At the HSE06 level, hexagonal SnCdSeTe (P6$_{3}$mc, No. 186) shows an electron band mass of 0.12 m_e.

At the r2SCAN level, tetragonal AgAlSiS$_{4}$ (I$\bar{4}$, No. 82) shows an electron band mass of 0.61 m_e.

According to r2SCAN, trigonal sodium magnesium rhodium fluoride (NaMgRhF$_{6}$) (P$\bar{3}$1c, No. 163) has an electron band mass of 26.00 m_e.

According to r2SCAN+rVV10, monoclinic SnGeS$_{2}$ (Pm, No. 6) has an electron band mass of 0.32 m_e.

According to r2SCAN+D3(BJ), orthorhombic AgS$_{2}$TaO$_{7}$ (Cmcm, No. 63) (biaxial ε$_{∥}$ = -1.6%, (100) plane) (remark: doubtful) has an electron band mass of 2.04 m_e.

According to PBEsol, SrCu2O4 (I41/a) (remark: doubtful) has an electron band mass of 7.80 m_e.

At the r2SCAN level, Ce2Cu2O2TeSe (P4mm) shows an electron band mass of 1.20 m_e.

At the r2SCAN+rVV10 level, triclinic AsHSe$_{2}$ (P$\bar{1}$, No. 2) shows an electron band mass of 0.26 m_e.